DFT results

crystal; symmetry; theory; remark; result; observed
θ-tantalum nitride; #187; the RPA on formation and cohesion (on r2SCAN's orbitals); -; "formation energy E_f at the RPA level -1.26 eV atom⁻¹; RPA cohesive energy 7.68 eV atom⁻¹"; "TaN (hexagonal, P-62m): cohesive energy 7.8 eV per atom (atomization enthalpy at 298 K, thermochemical cycle); TaN (phase not stated): formation enthalpy -252 kJ/mol (298 K)"
tetragonal MgGa2SnN4; #121; the RPA on formation and cohesion (on r2SCAN's orbitals); from white Sn; formation energy E_f at the RPA level -0.527 eV atom⁻¹; -
α-AlF3; R-3c; the RPA on formation and cohesion (on r2SCAN's orbitals); -; "formation energy E_f at the RPA level -3.85 eV atom⁻¹; RPA cohesive energy 5.20 eV atom⁻¹"; formation enthalpy -1510.4 kJ/mol (single crystal, 298.15 K, fluorine combustion calorimetry), cohesive energy 2067.5 kJ/mol (298 K, standard enthalpy of atomisation)
chalcopyrite cadmium silicon arsenide; -; the RPA on formation and cohesion (on r2SCAN's orbitals); -; formation energy E_f at the RPA level -0.16 eV atom⁻¹; formation enthalpy -74.5 kJ/mol
monoclinic CaLaMgTaO6; #7; the RPA on formation and cohesion (on r2SCAN's orbitals); -; formation energy E_f at the RPA level -3.38 eV atom⁻¹; -
chalcopyrite magnesium silicon phosphide; #122; the RPA on formation and cohesion (on r2SCAN's orbitals); -; "formation energy E_f at the RPA level -0.54 eV atom⁻¹; RPA cohesive energy 3.67 eV atom⁻¹"; -
LaZn3In; I4mm; the RPA on formation and cohesion (on r2SCAN's orbitals); -; formation energy E_f at the RPA level -0.37 eV atom⁻¹; -